Calculated properties

Q: What does time-dependent r²SCAN give for Li11Nb12O36 in P1?
A: The main EELS peak energy (TDDFT) is 25.0 eV.

Task: estimate the time-dependent r²SCAN result for hcp Zr.
Answer: main EELS peak energy (TDDFT) 17.0 eV

Q: What does time-dependent r²SCAN give for Ru3Tc2C in P-6m2?
A: The main EELS peak energy (TDDFT) is 30.1 eV.

Q: What does time-dependent r²SCAN give for Al2SiSeS4 in Imm2?
A: The main EELS peak energy (TDDFT) is 18.8 eV.